HgCdTe2 [P3m1, No. 156], valence-band holes; HSE06 with spin–orbit coupling; maximum S²σ/τ at 300 K 4.1 ×10¹⁰ W/(m K² s); maximum S²σ/τ at 600 K 12 ×10¹⁰ W/(m K² s); maximum S²σ/τ at 900 K 22 ×10¹⁰ W/(m K² s)
GaTiV2O6 [R3]; r2SCAN+U shifted to the HSE06 gap; static refractive index n(0) 2.69; electronic contribution to the dielectric constant 7.23; refractive index at a wavelength of 589 nm 2.85; long-wavelength refractive-index anisotropy 0.275; birefringence Δn at 589 nm 0.215; direct absorption edge (α = 1 μm⁻¹) 1.31 eV
BaFe2O(BO3)2 [R32, No. 155]; r2SCAN+U; paramagnetic Curie–Weiss temperature -703 K
MgCd2HgSe4 [P3m1, No. 156]; LDA; average volume per atom 26.8 A^3/atom
Hf2NbBi [P4/mmm]; r²SCAN; EFG Vzz (Hf) -7.01 ×10²¹ V/m²; asymmetry parameter η of the Hf EFG tensor 0.00; magnitude of the Hf quadrupole coupling constant 572 MHz; highest zero-field quadrupole resonance frequency of the Hf nuclei 122 MHz; EFG Vzz (Nb) 14.1 ×10²¹ V/m²; asymmetry parameter η of the Nb EFG tensor 0.00
Cu2Hg2SiSe5 [P-4, No. 81], NSP calculation; r2SCAN+rVV10; average volume per atom 23.4 A^3/atom
Bi2SbTe3 [P-3m1]; r2SCAN+rVV10; average volume per atom 34.0 A^3/atom
Li2PaUN4 [I-4m2, No. 119]; r²SCAN; opposite-spin valence band edge below the VBM 1.12 eV; CBM offset between the two spin channels 0.37 eV
TiTaO4 [I41md]; OFR2 (remark: doubtful: it includes the strain energy of another functional's geometry); E_f -2.98 eV/atom
Hf2ZrPd [P4/mmm, No. 123]; r²SCAN; electronic DOS at the Fermi energy 0.79 per eV per atom
SrBe4O5 [P321, No. 150]; r²SCAN; ρ 3.49 g cm⁻³; energy above the convex hull of competing phases 33 meV per atom; cohesive energy of the solid 6.07 eV/atom
TiAl5 [C2/m, No. 12]; PBEsol+DMFT; largest persistent d-electron local moment in the paramagnet 0.315 Bohr magnetons; highest instantaneous on-site magnetic moment of the d electrons 1.701 Bohr magnetons; quasi-particle mass in units of the bare band mass 1.166
(Lu0.25Sc0.75)2Si2O7 [C2/m, No. 12], random-alloy phase; HSE; calculated energy gap 6.44 eV
GeSnS (62.5% Ge) [Pnma, No. 62], random-alloy phase; r2SCAN+rVV10; average volume per atom 22.5 A^3/atom
BeGeP2 [I-42d], Co on Ge's site; r2SCAN with HSE06 band edges; unpaired electron count at charge +1 0.00; unpaired electron count at charge 0 1; unpaired electron count at charge -1 2; unpaired electron count at charge -2 3
BeHfTe [P4/nmm, No. 129]; r2SCAN+rVV10; ρ 8.17 g cm⁻³; energy above the convex hull of competing phases 601 meV per atom; cohesive energy of the solid 4.42 eV/atom; density of states at the Fermi level 0.58 per eV per atom